Calculated properties

At the DFT-r2SCAN level, CrSc3C3 (Cmcm) shows a site moments (Cr) of 0.03 μB.